We ran HSE06 on substitutional cerium on the hafnium site in amorphous HfO (atomic ratio Hf:O = 33.3:66.7) (remark: this method missed its lab check; a learned potential made the glass; only 2 of 6 sites gave a value) and found that its std. dev. over sites, vertical level vs. VBM, +1 → 0 is 0.20 eV.
When Ga2CrSbO8 (Cmmm, no. 65) (temp. 600 K) is calculated with r2SCAN+U, the intragrain lattice thermal conductivity along a for a grain size of 100 nm is 5.5 W m-1 K-1, the κL along b in a single 100 nm grain is 3.5 W m-1 K-1 and the κL ∥ c (within one 100 nm grain) is 5.8 W m-1 K-1.
When electron carriers in La2MoO6 (I41/acd, no. 142) is calculated with HSE06 with spin–orbit coupling, the thermopower S with 1e+18 carriers/cm³ at 900 K is -771 uV/K, the thermopower S with 1e+19 carriers/cm³ at 900 K is -573 uV/K, the thermopower S with 1e+20 carriers/cm³ at 900 K is -375 uV/K and the thermopower S with 1e+21 carriers/cm³ at 900 K is -183 uV/K.
We ran r²SCAN on Sr4Sb2S (I4/mmm, no. 139) and found that its isotropic aggregate VS is 2.211 km/s and its Debye temperature from elastic constants is 219.7 K.
When C10H8CaF4O6 (C2/c, no. 15) is calculated with r2SCAN+rVV10, the Vzz(Ca) is 1.96 ×10²¹ V/m², the asymmetry parameter η of the Ca EFG tensor is 0.82, the Ca quadrupolar coupling magnitude is 1.94 MHz and the highest NQR transition frequency for Ca is 0.385 MHz.
We ran HSE06 on interstitial Se in YBiSe3 (P21/m) (remark: further charges may be stable) and found that its (0/2-) thermodynamic transition level above the valence band edge is 1.45 eV and its (0/2-) thermodynamic transition level below the conduction band edge is 0.47 eV.
We ran r2SCAN with spin–orbit coupling on ZrRh3B (Pm-3m, no. 221) (remark: The undoped crystal's own electrons and holes change the coefficient by 10 μV/K or more up to 10²⁰ per cm³ at 300 K, up to 10²⁰ at 600 K and up to 10²¹ at 900 K, and the second set's often at heavier doping and lower temperature too. Those values, of which some even have their sign reversed, hang on the overlap, and on giving electrons and holes the same relaxation time. r2SCAN can close a real gap. HSE06 gives these bands no gap) and found that its carrier concentration n = p in the undoped material at 300 K is 8.3e+19 cm^-3, its carrier concentration n = p in the undoped material at 600 K is 1e+20 cm^-3 and its carrier concentration n = p in the undoped material at 900 K is 1.5e+20 cm^-3.
When Sc3AuC2 (P63/mmc, no. 194) is calculated with r²SCAN, the E_form is -0.68 eV/atom.
When RbMn6Ge2 (P4/mmm, no. 123) is calculated with r²SCAN, the area-averaged γ of the equilibrium crystal shape (ECS) is 0.62 J m-2, the largest {hkl} Wulff area fraction is 55 %, the particle flatness (Wulff model) is 2.99, the equilibrium crystal shape (ECS) elongation is 1, the equilibrium crystal shape (ECS) sphericity Ψ is 0.76 and the 5 nm particle formation energy is 0.068 eV/atom.
When Cu6Zn6Sn (Immm) is calculated with r²SCAN, the optical reflectivity R at 450 nm is 73 %, the optical reflectivity R at 550 nm is 77 %, the optical reflectivity R at 633 nm is 80 % and the optical reflectivity R at 650 nm is 81 %.
We ran HSE06 on Rb2(O2)F2 (P21/c, no. 14) and found that its largest absolute integrated magnetization in any O atomic sphere is 0.56 Bohr magnetons.
We ran r²SCAN on RaPb3O4 (P-62c, no. 190) and found that its mh* (ab plane) is 1.1 mₑ and its hole mass parallel to the c-axis is 2.2 mₑ.
When a neutral B vacancy in LaPt2B (P6222) (B-rich) is calculated with r²SCAN, the energy of formation is 1.32 eV.
When electron carriers in TiNb(PO4)3 (R3c, no. 161) is calculated with HSE06 with spin–orbit coupling (remark: The electrons are so heavy that they may hop rather than move in bands, which the calculation assumes), the thermopower S with 1e+18 carriers/cm³ at 300 K is -731 uV/K, the thermopower S with 1e+19 carriers/cm³ at 300 K is -533 uV/K, the thermopower S with 1e+20 carriers/cm³ at 300 K is -336 uV/K and the thermopower S with 1e+21 carriers/cm³ at 300 K is -145 uV/K.
When Pb2Mn2CrO9 (P-1) is calculated with r2SCAN+U, the Curie-Weiss temperature θCW is 55 K.
When TaVAl2 (P4/mmm) is calculated with PBEsol, the average volume per atom is 15.2 Å^3/atom.
When Nb6NiAu (Pm-3) is calculated with HISS+SOC, the density of states within about 0.2 eV of the Fermi energy is 1.014 states/eV per atom.
When Cu3ZrO4 (P21/c, no. 14) is calculated with r²SCAN, the magnetic moment is 0.00 μB per atom.
We ran r2SCAN with spin–orbit coupling on KGa2VO6 (C2/c, no. 15) and found that its spin-splitting energy ΔE (VB) is 0.00 meV, its valence-band spin-splitting constant is 0.00 eV Å, its conduction band spin-splitting energy is 0.00 meV and its conduction-band spin-splitting coefficient α is 0.00 eV Å.
When MnRhZn2 (I4/mmm, no. 139) is calculated with r²SCAN, the bare conduction-electron plasma energy Ep is 6.27 eV, the lowest unscreened intraband plasma energy over electric-field directions is 5.81 eV, the lowest plasmon excitation energy is 14.56 eV, the fraction of incident sunlight absorbed by an opaque specimen is 41 %, the VLT (10 nm film) is 20 % and the hyperbolic bandwidth is 0.00 eV.
We ran r2SCAN+rVV10 on Rb3K3Te4S2 (P-62m, no. 189) and found that its average volume per atom is 40.4 Å^3/atom.
We ran r²SCAN on Sr2InSi2 (Cmmm) and found that its plasma frequency ωp is 4.25 eV, its root mean square (RMS) electron velocity on the Fermi surface is 6.94 ×10⁵ m/s, its ρλ is 19.7 ×10⁻¹⁶ Ω m², its ωp,min is 3.92 eV, its highest plasma frequency ωp in any direction is 4.74 eV and its best-axis ρλ is 16.8 ×10⁻¹⁶ Ω m².
When Cu2PdF6 (C2/c, no. 15) is calculated with HSE06, the largest absolute integrated magnetization in any Cu atomic sphere is 0.80 Bohr magnetons.
We ran r2SCAN+rVV10 on BaIn2Se4 (I422) (at 300 K) and found that its phonon frequency below which 50% of the heat is carried is 38 cm⁻¹ and its phonon frequency below which 90% of the heat is carried is 85 cm⁻¹.